DFT results

[r²SCAN+U] γ-manganese(III) oxyhydroxide, 600 K: cubic anharmonicity of the forces at classical thermal amplitudes as a percentage of the harmonic term = 24, four-phonon share of heat-carrying phonon scattering in per cent = 13, percent of lattice heat conduction due to interband phonon tunneling = 7
[r²SCAN+rVV10] Ba₂Ca₂P₂O (space group I4/mmm, No. 139), 300 K: cubic anharmonicity of the forces at classical thermal amplitudes as a percentage of the harmonic term = 16, four-phonon share of heat-carrying phonon scattering in per cent = 9, percent of lattice heat conduction due to interband phonon tunneling = 4
[DFT (r2SCAN)] strontium dioxide (SrO₂) (space group C2/c, No. 15), 300 K: cubic anharmonicity of the forces at classical thermal amplitudes as a percentage of the harmonic term = 24, four-phonon share of heat-carrying phonon scattering in per cent = 23, percent of lattice heat conduction due to interband phonon tunneling = 4
[r²SCAN+rVV10] Ca₅SnSe₆ (space group C2/m, No. 12), 300 K: cubic anharmonicity of the forces at classical thermal amplitudes as a percentage of the harmonic term = 19, four-phonon share of heat-carrying phonon scattering in per cent = 12
[DFT (r2SCAN)] cubic tricobalt tetraselenide, 600 K: cubic anharmonicity of the forces at classical thermal amplitudes as a percentage of the harmonic term = 23, four-phonon share of heat-carrying phonon scattering in per cent = 9, percent of lattice heat conduction due to interband phonon tunneling = 4
[DFT (r2SCAN)] La₃Gd₅O₁₂ (space group I2₁2₁2₁, No. 24), 600 K: cubic anharmonicity of the forces at classical thermal amplitudes as a percentage of the harmonic term = 22, four-phonon share of heat-carrying phonon scattering in per cent = 6, percent of lattice heat conduction due to interband phonon tunneling = 22
[r²SCAN+rVV10] Zr5Te6 (space group P-3m1), at 600 K: cubic anharmonicity of the forces at classical thermal amplitudes as a percentage of the harmonic term = 23, four-phonon share of heat-carrying phonon scattering in per cent = 17, percent of lattice heat conduction due to interband phonon tunneling = 42
[r²SCAN+rVV10] Ba2MnAs2 (space group Ibam), at 300 K: cubic anharmonicity of the forces at classical thermal amplitudes as a percentage of the harmonic term = 19, four-phonon share of heat-carrying phonon scattering in per cent = 6, percent of lattice heat conduction due to interband phonon tunneling = 6
[DFT (r2SCAN)] Sc₃AlO₆ (space group R3̄, No. 148), 600 K: cubic anharmonicity of the forces at classical thermal amplitudes as a percentage of the harmonic term = 18, four-phonon share of heat-carrying phonon scattering in per cent = 5, percent of lattice heat conduction due to interband phonon tunneling = 14
[r²SCAN+U] NiIn₂SnO₆ (space group R3, No. 146), 600 K: cubic anharmonicity of the forces at classical thermal amplitudes as a percentage of the harmonic term = 21, four-phonon share of heat-carrying phonon scattering in per cent = 8, percent of lattice heat conduction due to interband phonon tunneling = 9
[DFT (r2SCAN)] silicon(IV) sulfide (SiS₂) (space group Pna2₁, No. 33), 600 K: cubic anharmonicity of the forces at classical thermal amplitudes as a percentage of the harmonic term = 22, four-phonon share of heat-carrying phonon scattering in per cent = 22, percent of lattice heat conduction due to interband phonon tunneling = 7
[DFT (r2SCAN)] PbFCl-type NdSeF, 600 K: cubic anharmonicity of the forces at classical thermal amplitudes as a percentage of the harmonic term = 22, four-phonon share of heat-carrying phonon scattering in per cent = 12, percent of lattice heat conduction due to interband phonon tunneling = 8
[r²SCAN+rVV10] Cd₄Te₃Se (space group R3m, No. 160), 300 K: cubic anharmonicity of the forces at classical thermal amplitudes as a percentage of the harmonic term = 25, four-phonon share of heat-carrying phonon scattering in per cent = 35, percent of lattice heat conduction due to interband phonon tunneling = 4
[DFT (r2SCAN)] Na₂MgGeO₄ (space group Pc, No. 7), 300 K: cubic anharmonicity of the forces at classical thermal amplitudes as a percentage of the harmonic term = 17, four-phonon share of heat-carrying phonon scattering in per cent = 8, percent of lattice heat conduction due to interband phonon tunneling = 6
[DFT (r2SCAN)] Yb2RuH6 (space group Fm-3m), at 300 K: cubic anharmonicity of the forces at classical thermal amplitudes as a percentage of the harmonic term = 19
[r²SCAN+U] ZnCrRhO₄ (space group Imma, No. 74), 600 K: cubic anharmonicity of the forces at classical thermal amplitudes as a percentage of the harmonic term = 21, four-phonon share of heat-carrying phonon scattering in per cent = 9, percent of lattice heat conduction due to interband phonon tunneling = 2